Computed values

r2SCAN meta-GGA run on HfZrNi [Fddd] finished: unscreened free-electron (Drude) plasma energy = 2.61 eV, minimum unscreened ħω_p over polarizations = 2.51 eV, lowest plasmon excitation energy = 16.51 eV, Q_LSP (−ε′/ε″) at 633 nm = 0.26, αs (opaque sample) = 35 %, daylight transmittance of a 10 nm film = 20 %
r2SCAN meta-GGA run on LaPtSnSi [P2₁/m] finished: unscreened free-electron (Drude) plasma energy = 4.20 eV, minimum unscreened ħω_p over polarizations = 3.15 eV, lowest plasmon excitation energy = 14.96 eV, αs (opaque sample) = 48 %, daylight transmittance of a 10 nm film = 25 %, energy width ΔE of the hyperbolic window = 0.00 eV
r2SCAN meta-GGA run on Y₄AsPSe₂ [P2/m] finished: unscreened free-electron (Drude) plasma energy = 4.51 eV, minimum unscreened ħω_p over polarizations = 4.00 eV, lowest plasmon excitation energy = 1.76 eV, transparency window width above the plasmon energy = 0.40 eV, αs (opaque sample) = 55 %, daylight transmittance of a 10 nm film = 78 %
r2SCAN meta-GGA run on CaLaRh₂Al₄ [Amm2] finished: unscreened free-electron (Drude) plasma energy = 3.74 eV, minimum unscreened ħω_p over polarizations = 3.21 eV, lowest plasmon excitation energy = 14.12 eV, Q_LSP (−ε′/ε″) at 633 nm = 0.27, αs (opaque sample) = 41 %, daylight transmittance of a 10 nm film = 36 %
r2SCAN meta-GGA run on CrCoPt₂ [I4/mmm] finished: unscreened free-electron (Drude) plasma energy = 4.14 eV, Q_LSP (−ε′/ε″) at 633 nm = 0.35, αs (opaque sample) = 34 %, daylight transmittance of a 10 nm film = 18 %, average interband ε₂ between 800 and 2500 nm = 55
r2SCAN meta-GGA run on Y₄Pd₂InGe₄ [C2/m] finished: unscreened free-electron (Drude) plasma energy = 2.18 eV, minimum unscreened ħω_p over polarizations = 1.56 eV, lowest plasmon excitation energy = 14.71 eV, αs (opaque sample) = 49 %, daylight transmittance of a 10 nm film = 22 %, energy width ΔE of the hyperbolic window = 0.00 eV
r2SCAN meta-GGA run on La2Pd2Al3 [C2/m] finished: unscreened free-electron (Drude) plasma energy = 3.80 eV, minimum unscreened ħω_p over polarizations = 3.26 eV, lowest plasmon excitation energy = 12.85 eV, Q_LSP (−ε′/ε″) at 633 nm = 0.19, αs (opaque sample) = 39 %, daylight transmittance of a 10 nm film = 27 %